Calculations on the (100) surface plane of Pb<sub>3</sub>SnSe<sub>4</sub> [I4/mmm] (film 9.1 angstroms in thickness) with LDA yield a surface EA of 4.10 eV.

With r2SCAN, we obtain for Zr<sub>6</sub>In<sub>2</sub>C<sub>3</sub>Bi<sub>4</sub> [C2/m] a bulk elastic modulus of 80 GPa.